Computed values

1. SnCa3Te4 (space group P4/mmm): r2SCAN + SOC (remark: The undoped crystal's own electrons and holes change the coefficient by 10 μV/K or more up to 10¹⁸ per cm³ at 900 K, and the second set's often at heavier doping and lower temperature too. Those values hang on the gap, and on giving electrons and holes the same relaxation time. r2SCAN usually makes a gap too narrow. HSE06 gives these bands a gap of 0.86 eV) intrinsic carrier concentration at 600 K 3.8e+16 cm^-3, intrinsic carrier concentration at 900 K 6.5e+17 cm^-3
2. La3Si3Cl2 (space group C2/m): r2SCAN + SOC (remark: The undoped crystal's own electrons and holes change the coefficient by 10 μV/K or more up to 10²¹ per cm³ at 300 K, up to 10²¹ at 600 K and up to 10²¹ at 900 K, and the second set's often at heavier doping and lower temperature too. Those values, of which some even have their sign reversed, hang on the overlap, and on giving electrons and holes the same relaxation time. r2SCAN can close a real gap. HSE06 gives these bands no gap) intrinsic carrier concentration at 300 K 2.7e+21 cm^-3, intrinsic carrier concentration at 600 K 2.7e+21 cm^-3, intrinsic carrier concentration at 900 K 2.7e+21 cm^-3
3. NbNiTe5 (space group Cmcm): HSE06 + SOC intrinsic carrier concentration at 300 K 2.8e+21 cm^-3, intrinsic carrier concentration at 600 K 2.9e+21 cm^-3, intrinsic carrier concentration at 900 K 2.9e+21 cm^-3
4. RuAsP (space group Pmn2_1): HSE06 + SOC intrinsic carrier concentration at 600 K 9e+15 cm^-3, intrinsic carrier concentration at 900 K 4.4e+17 cm^-3
5. beta-AuSe (space group C2/m): HSE06 + SOC intrinsic carrier concentration at 300 K 7.3e+17 cm^-3, intrinsic carrier concentration at 600 K 9.3e+18 cm^-3, intrinsic carrier concentration at 900 K 2.9e+19 cm^-3